Calculated properties

Ba3HfSn2S9 (Cmmm) | PBEsol | cell volume 742.8 Å³ | number of atoms in the cell 30
W$_{2}$PO$_{8}$F (C2) | HSE06+D3 | cell volume 666.7 Å³ | number of atoms in the cell 48 | volume per atom 13.89 Å³
C$_{6}$N$_{4}$ (P$\bar{4}$3m) | HSE06+D3(BJ) | cell volume 126.6 Å³ | number of atoms in the cell 20
ordered Cd$_{0.25}$Hg$_{0.75}$S (Cm) | PBE | cell volume 430.9 Å³ | number of atoms in the cell 16 | volume per atom 26.93 Å³
ordered AlP$_{0.5}$As$_{0.5}$ (P$\bar{4}$m2) | RPBE | cell volume (4 atoms) 90.65 Å³
Pt2MnGa (I4/mmm) | PBE | cell volume (8 atoms) 120.3 Å³
Li2Be2PBi (P4mm) | HSE06 | cell volume (Z = 1) 95.44 Å³
Au$_{2}$CdSnS$_{3}$Te (Cm) | WC | cell volume (Z = 2) 404.1 Å³
TaIr$_{2}$Co (Ama2) | HSEsol+SOC | cell volume (Z = 4) 216.3 Å³ | volume per atom 13.52 Å³
RuSO$_{4}$ (Cmcm) | r2SCAN | cell volume (Z = 4) 271.4 Å³
PrMn$_{5}$Sn (Pnma) | PBE | cell volume 460.9 Å³ | number of atoms in the cell 28 | volume per atom 16.46 Å³
LiHgCl3 (Pm-3m) | PBE | cell volume 148.5 Å³ | number of formula units Z 1 | volume per atom 29.71 Å³
ZrPt$_{8}$ (I4/mmm) | PBEsol | cell volume (18 atoms) 277.6 Å³
GeF2 (Pnma) | PBE+D3(BJ) | cell volume (Z = 4) 197.0 Å³
NaNi4H7 (I4/mmm) | r2SCAN | cell volume 171.8 Å³ | number of atoms in the cell 24
W2Mo3 (C2/m) | PBEsol | cell volume 154.7 Å³ | number of formula units Z 2 | volume per atom 15.47 Å³
Ga$_{2}$NP (P$\bar{4}$m2) | LDA | cell volume (4 atoms) 59.91 Å³
CaNbNO$_{2}$ (P4mm) | PBEsol | cell volume 66.86 Å³ | number of atoms in the cell 5
MnNi$_{2}$Be (P4/mmm) | r2SCAN | cell volume 81.92 Å³ | number of atoms in the cell 8 | volume per atom 10.24 Å³
GaSeBr (Pnnm) | HSE06+D3 | cell volume (12 atoms) 320.4 Å³
FeSi$_{16}$C$_{15}$ (Cm) | r2SCAN | cell volume (Z = 2) 676.5 Å³
orthorhombic CaZrO3 (Pnma) | B3LYP | cell volume 262.8 Å³ | number of atoms in the cell 20
MgTe (F$\bar{4}$3m) | r2SCAN | cell volume 270.4 Å³ | number of formula units Z 4 | volume per atom 33.81 Å³
ScGaAl2N4 (P-42m) | AM05 | cell volume 93.49 Å³ | number of formula units Z 1 | volume per atom 11.69 Å³